DFT results

With r2SCAN, we obtain for Ba2ScFeO6 (space group P4/mmm) (spins parallel) a total magnetic moment per atom of 0.33 Bohr magnetons per atom.